| Crystal | Space group | Method | Result |
|---|---|---|---|
| LiSrNb2O6 | Cmmm, no. 65 | DFT-PBE | conventional cell volume (Z = 2) 253.1 Å³; volume per atom 12.66 Å³ |
| rubidium manganese bromide (RbMnBr3) | P6_3/mmc, no. 194 | r2SCAN+U+rVV10 | unit-cell volume (Z = 2) 307.8 Å³ |
| Sc4AsS4 | I4/m, no. 87 | DFT-PBEsol | unit cell volume 350.4 Å³; number of formula units Z 2 |
| Cu2InAlO4 | C2/m, no. 12 | DFT-PBE | unit-cell volume 196.0 Å³; number of formula units Z 2 |
| LaSc3Lu4S12 | Pm, no. 6 | DFT-r2SCAN | unit cell volume 443.9 Å³; number of atoms in the cell 20 |
| HoSCl | Pmmn, no. 59 | rev-vdW-DF2 | unit cell volume (Z = 2) 157.0 Å³ |
| VPd | P4/mmm, no. 123 | DFT-PBEsol | volume of the conventional unit cell (Z = 1) 27.23 Å³ |
| UFeSi | Pnma, no. 62 | DFT-PBEsol | cell volume (12 atoms) 177.2 Å³ |